{"formula": "CaZrV2O8", "sg": "I-4m2", "case": "hydrogen in an interstitial position, in the growth limit that most favours this defect", "xc": "r2SCAN with HSE06 band edges", "remark": "further charges may be stable", "formation energy ΔEf with the Fermi level at the center of the bandgap [eV]": -0.19}
{"formula": "Bi2PdZrO6", "sg": "C2", "case": "tin incorporated on the bismuth sublattice, in the growth limit that most favours this defect", "xc": "r2SCAN with HSE06 band edges", "remark": "further charges may be stable", "formation energy ΔEf with the Fermi level at the center of the bandgap [eV]": 1.86}